DFT results

Task: estimate the r2SCAN+SOC result for RhCo₃ (P6₃/mmc, hexagonal).
Answer: magnetic anisotropy constant 0.14 MJ/m³, magnetic anisotropy energy 0.014 meV per magnetic atom, magnetic anisotropy field 0.22 T, magnetic hardness parameter 0.26, bound on the energy product 247 kJ/m³ and spin magnetisation 1.62 T

Q: What does r2SCAN+SOC give for SrMnInCl5 (C2/c)?
A: The magnetic anisotropy constant is 0.015 MJ/m³ and the magnetic anisotropy energy is 0.023 meV per magnetic atom.

Task: estimate the r2SCAN+SOC result for Mn2PtAl (I-4m2).
Answer: magnetic anisotropy constant 2.95 MJ/m³ and magnetic anisotropy energy 0.53 meV per magnetic atom

Q: What does r2SCAN+SOC give for WMnCa₂O₆ (R3, rhombohedral)?
A: The magnetic anisotropy constant is 0.023 MJ/m³ and the magnetic anisotropy energy is 0.018 meV per magnetic atom.

Q: What does r2SCAN+SOC give for RuFeY (Imma, orthorhombic)?
A: The magnetic anisotropy constant is 0.71 MJ/m³, the magnetic anisotropy energy is 0.23 meV per magnetic atom, the magnetic hardness parameter is 1.51, the bound on the energy product is 77 kJ/m³ and the spin magnetisation is 0.62 T.

Q: What does r2SCAN+SOC give for Pt₆MnW (P4/mmm, tetragonal)?
A: The magnetic anisotropy constant is 0.038 MJ/m³.

Q: What does r2SCAN+SOC give for MnCu₂Te₄ (Imma, orthorhombic)?
A: The magnetic anisotropy constant is 1.11 MJ/m³, the magnetic anisotropy energy is 1.2 meV per magnetic atom, the magnetic anisotropy field is 13 T, the magnetic hardness parameter is 5.57, the bound on the energy product is 9 kJ/m³ and the spin magnetisation is 0.21 T.

Task: estimate the r2SCAN+SOC result for Pt2VAl (P4/mmm).
Answer: magnetic anisotropy constant -1.57 MJ/m³ and magnetic anisotropy energy -0.57 meV per magnetic atom